La5MgS8 (space group I-4, tetragonal) | DFT-r2SCAN | unit-cell volume 661.4 Å³ | number of atoms in the cell 28
WMoPd4 (space group P4/mmm, tetragonal) | DFT-PBEsol | cell volume V 88.24 Å³ | number of formula units Z 1
Lu3As2Se (space group P-3m1) | vdW-DF-cx | unit-cell volume 133.8 Å³ | number of atoms in the cell 6 | volume per atom 22.31 Å³
AlIn3O6 (space group R-3, rhombohedral) | DFT-r2SCAN | unit cell volume (hexagonal axes) 702.7 Å³ | number of formula units Z 6
Be2SnGeSb4 (space group I-4, tetragonal) | r2SCANh | cell volume V (16 atoms) 425.1 Å³
Sc6WO12 (space group R-3, rhombohedral) | DFT-r2SCAN | volume of the conventional unit cell (hexagonal axes) 645.5 Å³ | number of atoms in the cell 57 | volume per atom 11.33 Å³
K2HgO2 (space group I4/mmm, tetragonal) | DFT-PBE | conventional cell volume 217.3 Å³ | number of formula units Z 2
Na2Cu2SnTe4 (space group C2/m, monoclinic) | DFT-HSE06 | conventional cell volume (Z = 2) 482.8 Å³
GeSi2O6 (space group C222, orthorhombic) | DFT-PBE | unit cell volume 267.6 Å³ | number of atoms in the cell 18
In2GaP2Sb (space group I-4m2) | DFT-r2SCAN | cell volume 319.2 Å³ | number of atoms in the cell 12
La3Fe2Au2 (space group C2/m, monoclinic) | DFT-PBEsol | unit cell volume 320.2 Å³ | number of formula units Z 2
pyrite-type NiSe2 (space group Pa-3, cubic) | revTPSS | unit cell volume (12 atoms) 200.2 Å³ | volume per atom 16.68 Å³
Y2Nb4Al3N3 (space group C2/c, monoclinic) | DFT-r2SCAN | volume of the conventional unit cell 749.3 Å³ | number of formula units Z 4 | volume per atom 15.61 Å³
TbCuAs2 (space group P4/nmm, tetragonal) | DFT-PBEsol | cell volume V 143.4 Å³ | number of atoms in the cell 8
TaWSi2C4 (space group P3m1, trigonal) | DFT-PBEsol | cell volume (8 atoms) 93.96 Å³
Nb5CoRu5Pt (space group Imm2, orthorhombic) | r2SCAN+rVV10 | volume of the conventional unit cell (24 atoms) 363.3 Å³ | volume per atom 15.14 Å³
MoPt2Ag (space group P4/mmm, tetragonal) | DFT-r2SCAN | unit-cell volume (Z = 1) 62.72 Å³
Na2BeGeSb2 (space group P3m1) | DFT-PBEsol | unit cell volume (6 atoms) 151.7 Å³
SmCdSn (space group Pnma) | DFT-r2SCAN | unit cell volume (Z = 4) 311.4 Å³ | volume per atom 25.95 Å³
sigma-Ta2Ir | DFT-r2SCAN | conventional cell volume 498.0 Å³ | number of atoms in the cell 30 | volume per atom 16.60 Å³
TaNi2P (space group Pnma, orthorhombic) | DFT-r2SCAN | unit cell volume 195.2 Å³ | number of atoms in the cell 16
SnGe3Si6 (space group Imm2, orthorhombic) | DFT-HSE06 | cell volume V (20 atoms) 442.7 Å³
alpha-NbPt3 | DFT-r2SCAN | conventional cell volume (8 atoms) 125.1 Å³
Na4Br3I (space group Pm-3m, cubic) | r2SCAN+SOC | unit cell volume 226.9 Å³ | number of formula units Z 1